Computed values

We ran DFT (LDA) on cubic CdS (#216) and found that its E − EWZ is 0.95 meV atom⁻¹.